Computed values

r2SCAN predicts that Hf3Nb2GaSn3 (P63/mcm) has a unit cell volume (Z = 2) of 355.1 Å³.
r2SCAN+rVV10 gives LiInSi2As4 (Pc) a cell volume (Z = 2) of 364.0 Å³ and a volume per atom of 22.75 Å³.
r2SCAN+D3(BJ) predicts that monoclinic C<sub>6</sub>F<sub>4</sub>S<sub>4</sub> (P2<sub>1</sub>/c, monoclinic) has a unit cell volume of 431.2 Å³ and a number of atoms in the cell of 28.
PBEsol predicts that monoclinic Li<sub>2</sub>O<sub>4</sub>Rb<sub>2</sub>Sn (C2/m, monoclinic) has a unit-cell volume (18 atoms) of 242.6 Å³.
MACE-MPA-0 (machine-learned potential) predicts that Nb4O5 (I4/m) has a volume of the unit cell (18 atoms) of 203.7 Å³.
r2SCAN predicts that monoclinic CdNa<sub>2</sub>O<sub>2</sub> (C2/c, monoclinic) has a unit cell volume of 298.6 Å³ and a number of formula units Z of 4.
r2SCAN predicts that hexagonal Ba<sub>2</sub>CaCl<sub>6</sub> (P-62m, hexagonal) has a unit cell volume of 240.9 Å³, a number of formula units Z of 1 and a volume per atom of 26.77 Å³.
vdW-DF-cx predicts that tetragonal BiOBr (P4/nmm) (remark: doubtful: it relaxed to a cell whose proportions differ from the given one's by over 8%) has a unit cell volume of 122.1 Å³ and a number of atoms in the cell of 6.
r2SCAN gives monoclinic CdCu<sub>2</sub>SeSnTe<sub>3</sub> (Cm, monoclinic) a conventional cell volume of 460.0 Å³ and a number of formula units Z of 2.
PET-OMat-S (machine-learned potential) predicts that monoclinic B<sub>3</sub>CNb<sub>3</sub>Ta (Cm, monoclinic) has a cell volume V of 180.8 Å³ and a number of atoms in the cell of 16.
r2SCAN gives rhombohedral C<sub>7</sub>Cd<sub>3</sub>V<sub>14</sub> (R3m, rhombohedral) a unit cell volume (hexagonal axes) of 858.2 Å³ and a number of formula units Z of 3.
PBEsol predicts that orthorhombic Hg<sub>4</sub>MgSe<sub>4</sub>Te (Imm2, orthorhombic) has a unit-cell volume of 590.4 Å³ and a number of atoms in the cell of 20.
PBEsol predicts that triclinic GaGeO<sub>7</sub>ScSi (P1, triclinic) has a unit-cell volume of 124.2 Å³ and a number of atoms in the cell of 11.
PBEsol predicts that hexagonal Ge<sub>3</sub>V<sub>5</sub> (P6<sub>3</sub>/mcm, hexagonal) has a unit cell volume (Z = 2) of 217.6 Å³.
MACE-MPA-0 (machine-learned potential) gives chalcopyrite CuGaSe<sub>2</sub> (I-42d, tetragonal) a conventional cell volume (16 atoms) of 363.2 Å³.
PET-OMat-S (machine-learned potential) gives V2MnRu3 (P4/mmm) (remark: not the ground state) a cell volume (6 atoms) of 82.12 Å³.
PBEsol predicts that Ba<sub>2</sub>GdNbO<sub>6</sub> double perovskite (I4/m, tetragonal) has a volume of the unit cell (20 atoms) of 300.6 Å³.
r2SCAN+rVV10 predicts that monoclinic Ba<sub>3</sub>N<sub>3</sub>Y (P2<sub>1</sub>/c, monoclinic) has a unit cell volume of 651.8 Å³ and a number of formula units Z of 4.
r2SCAN+U gives Yb2Cu(SO4)2(TeO3)2 (P-1) a unit-cell volume (21 atoms) of 296.9 Å³ and a volume per atom of 14.14 Å³.
r2SCAN predicts that rhombohedral Pt<sub>6</sub>ScZr (R-3m, rhombohedral) has a volume of the unit cell (hexagonal axes) of 768.0 Å³, a number of formula units Z of 6 and a volume per atom of 16.00 Å³.
r2SCAN gives tetragonal InMg<sub>4</sub>Sn<sub>5</sub> (P4/mmm, tetragonal) a unit cell volume (Z = 1) of 243.1 Å³.
HSE06 predicts that KLiCu2Br4 (I222) has a cell volume of 471.0 Å³, a number of formula units Z of 2 and a volume per atom of 29.44 Å³.
PBEsol predicts that tetragonal Al<sub>2</sub>FeLaO<sub>6</sub> (I-42m, tetragonal) (remark: not the ground state) has a volume of the conventional unit cell (Z = 2) of 199.7 Å³.
PBEsol predicts that monoclinic GeSi<sub>3</sub> (P2/m, monoclinic) has a unit cell volume (8 atoms) of 164.9 Å³.
r2SCAN gives orthorhombic BaN<sub>3</sub>Ti<sub>2</sub> (Immm, orthorhombic) a volume of the unit cell (Z = 2) of 160.3 Å³.
r2SCAN gives monoclinic O<sub>2</sub>Sc<sub>2</sub>Te (P2<sub>1</sub>/m, monoclinic) a conventional cell volume of 170.7 Å³, a number of atoms in the cell of 10 and a volume per atom of 17.07 Å³.
PBE predicts that rhombohedral B<sub>2</sub>NSb (R3m, rhombohedral) has a volume of the unit cell (hexagonal axes, 12 atoms) of 149.6 Å³.
PBEsol gives triclinic Fe<sub>13</sub>Ge<sub>2</sub> (P-1, triclinic) a volume of the unit cell of 167.7 Å³ and a number of atoms in the cell of 15.
GFN1-xTB (tight binding) predicts that trigonal Se<sub>6</sub>TiZr<sub>2</sub> (P-31m, trigonal) (remark: doubtful: it relaxed to a cell whose proportions differ from the given one's by over 8%) has a conventional cell volume (9 atoms) of 203.1 Å³.
r2SCAN gives monoclinic La<sub>2</sub>O<sub>5</sub>SrZn (P2<sub>1</sub>/c, monoclinic) a unit cell volume of 533.2 Å³, a number of atoms in the cell of 36 and a volume per atom of 14.81 Å³.
PBEsol predicts that Ni3Ag2Cu3Pd4 (P3m1) has a volume of the conventional unit cell (12 atoms) of 158.6 Å³.
r2SCAN+rVV10 predicts that monoclinic CaCl<sub>2</sub>CsN<sub>3</sub> (P2/m, monoclinic) has a cell volume (7 atoms) of 179.6 Å³ and a volume per atom of 25.66 Å³.